Simulation summary

[r²SCAN+rVV10] hexagonal SrCaBi2 (P-6m2): total spin moment = 0.00 μB/formula unit
[DFT (r2SCAN)] orthorhombic BaPdGe2 (Pmmn): total spin moment = 0.00 μB/formula unit
[HSEsol] RbAuTe (Pmma): total spin moment = 0.00 μB/formula unit
[DFT (PBEsol)] tetragonal MnU2O6 (P4_2/mnm): total spin moment = 7.00 μB/formula unit
[r²SCAN+rVV10] tetragonal AuAlSe2 (I-42d): total spin moment = 0.00 μB/formula unit
[r²SCAN+rVV10] Ca2RuIrO6 (C2/m) (remark: doubtful: the run may have ended in a false, metastable or unconverged electronic or spin state; other calculations of this phase find no net moment): total spin moment = 1.97 μB/formula unit
[r²SCAN+rVV10] NiGeO3 (R-3) (remark: other calculations of this phase find no net moment): total spin moment = 2.0 μB/formula unit
[r²SCAN+U] monoclinic Mg4VO5 (C2/m): total spin moment = 0.00 μB/formula unit
[DFT (PBEsol)] trigonal Hf2O (P-31m): total spin moment = 0.00 μB/formula unit
[DFT (r2SCAN)] tetragonal CaCu3Zn3N (I4/mmm): total spin moment = 0.00 μB/formula unit
[TASK] monoclinic ZrVO4 (Pc) (remark: another spin order may be lower): total spin moment = 1.00 μB/formula unit
[r²SCAN+rVV10] Sr3CaSe4 (Cmmm): total spin moment = 0.00 μB/formula unit